DFT-PBEsol predicts that trigonal AlGaInP₃ (space group P3m1) (+2.4% axial strain in the [0001] direction) (remark: without LO-TO splitting) has a highest optical phonon frequency at Γ of 419 cm^-1.

DFT-PBEsol gives rutile GeO₂ a θ_D^el of 729.7 K. Measurements on it find a Debye temperature of 870 K (tetragonal).

r²SCAN+rVV10 predicts that In2TaSe2 (space group R3m) has an energy per unit area required to peel a layer from the bulk of 43.7 meV/Å².

r²SCAN+rVV10 gives orthorhombic HBO₂ (space group Pna2₁) a computed E_gap of 7.56 eV.

DFT-r2SCAN gives tetragonal Pd₂OCl₂ (space group I4₁/amd) a ρ of 4.97 g/cm³, a formation energy ΔE_cp relative to the most competing phases of 26 meV per atom and a cohesive energy (E_coh) of 3.34 eV per atom.

PBEsol+DMFT at 600 K with a fixed double counting gives rhombohedral Fe₂YH₃ (space group R3̄m) (double counting: fixed, kelvin: 600) a magnetic-ion contribution to the states at the poorer edge of the DMFT gap (0 if there is no gap or a wide band sets it) of 0.0 % and a mean persistent Fe moment (DMFT) of 1.7 μB.

DFT-PBE gives orthorhombic SnLa₂S₅ (space group Pbam) an average volume per atom of 22.9 A^3/atom.

PBEsol+DMFT at 600 K, paramagnetic predicts that monoclinic MnHPO₄ (space group Cc) (double counting: following, kelvin: 600) has a DMFT band gap in the paramagnetic phase of 5.7 eV, a largest persistent on-site moment along one axis in the paramagnetic DMFT solution of 4.9 μB and a largest equal-time local moment along one axis in DMFT of 4.89 μB.

optB86b-vdW gives rhombohedral Hf₂PI₂ (space group R3̄m) a ΔH_f of -1.05 eV per atom.

PET-OMAD-S (machine-learned potential) gives NaPb (space group P4/mmm) an elastic tensor component C44 of 14.96 GPa, a ν_H of 0.289, a longitudinal wave velocity of the polycrystalline aggregate of 2.465 km/s, a transverse sound velocity v_t of the polycrystalline aggregate of 1.343 km/s and a θ_D^el of 147.9 K.

DFT-r2SCAN predicts that monoclinic Bi₄Cd₂Ba₂Na (space group C2/m) (spin-unpolarized) has a ΔH_f of -0.65 eV per atom.

optB86b-vdW predicts that monoclinic BPN₂F₂ (space group P2₁) has an energy per unit area required to peel a layer from the bulk of 15.7 meV/Å².

DFT-PBEsol gives wurtzite InN (space group P63mc) (at 20 GPa) a cell length a of 3.406 Å, a unit-cell edge length c of 5.471 Å, a ρ of 7.783 g/cm³, a mean nearest-neighbour (NN) spacing of 2.072 Å, a min. In–1NN distance of 2.072 Å and a maximum first-shell In–neighbour separation r_max of 2.082 Å. When InN (P63mc) at ambient pressure is measured, a = 3.53, c = 5.69 Å and the density is 6.81 g/cm³ (298 K).

DFT-HSE06 gives monoclinic Al₂O₄ (space group C2/m) a net magnetic moment μ of 0.00 μ_B/atom.

DFT-r2SCAN predicts that a (211)-oriented monoclinic TlPdBa surface (space group C2/m) has a surface formation energy of 0.52 J/m^2.

DFT-PBE gives monoclinic WHfLi₂O₆ (space group C2) an average volume per atom of 12.6 A^3/atom.

PET-OMAD, quasi-harmonic to first order (on a structure that the potential relaxed and DFT didn't) gives tetragonal NbSiAs (space group P4/nmm) an orientationally averaged coefficient of linear thermal expansion α at room temperature from a machine-learned interatomic potential of 10.0 ×10⁻⁶ K⁻¹, an average linear CTE (300–1000 K, MLIP) of 10.8 ×10⁻⁶ K⁻¹, a thermodynamic Grüneisen parameter at room temperature computed with a machine-learned interatomic potential of 1.84, an axial thermal expansivity along a at room temperature using a machine-learned force field of 10.5 ×10⁻⁶ K⁻¹, a linear thermal expansivity parallel to b at room temperature (machine-learned force field) of 10.5 ×10⁻⁶ K⁻¹ and a linear thermal expansion coefficient α_c at room temperature calculated with a machine learning interatomic potential of 9.0 ×10⁻⁶ K⁻¹.

DFT-PBEsol predicts that tetragonal AlRu₂Ta₃ (space group P4/mmm) has an electronic density of states near the Fermi level (within about 0.2 eV) of 0.686 states/eV per atom, a polycrystalline shear modulus in the Voigt-Reuss-Hill approximation of 85.65 GPa, a Young's modulus (Voigt–Reuss–Hill average) of 225.0 GPa, an elastic tensor component C11 of 401.2 GPa, an elastic tensor component C12 of 100.4 GPa and an elastic tensor component C13 of 140.7 GPa.

DFT-r2SCAN gives hexagonal CuIr (space group P6̄m2) (remark: without LO-TO splitting) a highest optical phonon frequency at Γ of 244 cm^-1.

r²SCAN+rVV10 predicts that tetragonal CoThSi (space group P4/nmm) has an average volume per atom of 18.8 A^3/atom.

PET-OMat-S (machine-learned potential) gives CaF2-type Al₂Pt a lowest ω_opt(Γ) (< 0 if imaginary) of 216.2 cm^-1.

MACE-MPA-0+D3(BJ) (machine-learned potential) gives hexagonal YSeH (space group P6̄m2) (+2.4% [112̄0] uniaxial strain, lateral dimensions fixed) a strain energy E_s of 5.209 meV per atom and a uniaxial stress (+ tensile, − compressive) of 4.119 GPa.

DFT-r2SCAN gives α-GeTe ((0001)-plane biaxial strain: -0.8%) a lattice strain Δd/d_0 of the (0001) planes of 0.978 %.

r²SCAN+U predicts that wurtzite LiF (spin-unpolarized) has a ρ of 2.19 g/cm³. As measured, LiF (Fm-3m) has a density of 2.646 g/cm³ (single crystal).

r²SCAN+rVV10 predicts that tetragonal InPbI₅ (space group I4̄) has a computed min. direct gap of 1.97 eV.

HSE06@PBE predicts that smithsonite (ZnCO₃) has a computed smallest direct gap of 6.857 eV.

rev-vdW-DF2 gives tetragonal B₂NAs (space group P4̄m2) (external pressure of 3 GPa) an average volume per atom of 9.5 A^3/atom.

DFT-r2SCAN predicts that δ-SnAu (space group P6₃/mmc) has an electrical resistivity at 300 K of 12.0 μΩ-cm. When it is measured, the resistivity is 10 μΩ cm (nickel arsenide structure, 298 K, approximate).

PET-OMAD-S (machine-learned potential) predicts that defect chalcopyrite HgGa2Te4 (space group I-4) has an elastic tensor component C44 of 25.44 GPa, a ν_H of 0.251, a longitudinal wave velocity of the polycrystalline aggregate of 2.833 km/s, a transverse sound velocity v_t of the polycrystalline aggregate of 1.633 km/s and a θ_D^el of 171.3 K.

DFT-r2SCAN gives orthorhombic BeHI (space group Pna2₁) a ρ of 3.75 g/cm³, a formation energy ΔE_cp relative to the most competing phases of 51 meV per atom and a cohesive energy (E_coh) of 2.80 eV per atom.

r²SCAN+rVV10 gives triclinic Ba₄N₇ (space group P1̄) a highest magnetic moment on any atom of 0.21 μB, a magnetic polarization J of 0.00 T, a Fermi-level spin polarization magnitude of 0.0 % and a FM stabilisation energy against the most favourable competing order of -17.1 meV per magnetic atom.

DFT-PBE gives orthorhombic SrO₂C₂N₂ (space group Fdd2) a computed E_gap of 4.81 eV.